First-principles data

zincblende CdTe, Ag substituting for Cd neighboring the H interstitial; HSE; binding energy (positive if they attract) (Ag_Cd(-1) + H_i(+1) → Ag_Cd–H_i(0)) 0.69 eV
LaMg9Zn3 [C2/m, #12]; r²SCAN; shear modulus 37.1 GPa; Young's modulus 88.5 GPa; Poisson ratio 0.19; density 3.33 g/cm³; hydrostatic bulk modulus 47.9 GPa; universal anisotropy index 0.14
Ag6F12Ra [R-3m, #166]; HSE; sizes of the largest moments within atomic spheres (Ag) 0.52 μB; sizes of the largest moments within atomic spheres (F) 0.13 μB
InOY3 [P-1, #2]; r2SCAN+rVV10; quadrupole coupling size (O) 0.591 MHz; highest NQR line (O) 0.163 MHz